DFT results

Ba$_2$CuSe$_2$I$_2$ (I4/mmm) by r2SCAN+rVV10 → Cu–Se nearest-neighbor distance 2.44 angstrom, Ba–Se nearest-neighbor distance 3.30 angstrom, Cu–I nearest-neighbor distance 3.45 angstrom